Calculated properties

| Crystal | Space group | Case | Method | Remark | Result |
|---|---|---|---|---|---|
| rhombohedral MgCN2(01-12) on top of tetragonal SnO(001) | - | - | r2SCAN+rVV10 with HSE06 band edges | - | valence band offset of MgCN2 with respect to SnO -1.65 eV; conduction band offset of MgCN2 with respect to SnO 3.14 eV |
| magnesium hexafluorogermanate | Fm-3m, cubic | n-type conduction | r2SCAN + spin-orbit coupling | - | largest ratio of power factor to scattering time at 300 K 3.2 ×10¹⁰ W/(m K² s); largest ratio of power factor to scattering time at 600 K 8.9 ×10¹⁰ W/(m K² s); largest ratio of power factor to scattering time at 900 K 16 ×10¹⁰ W/(m K² s) |
| ZnCoTi2 | P4/mmm, tetragonal | - | HISS | - | calculated E_g 0.0 eV |
| CdNaAs | Pnma, orthorhombic | (001) slab, 16.0 Å film | SG4 | doubtful: it includes the strain energy of another functional's geometry | γ_surf 0.5 J/m2 |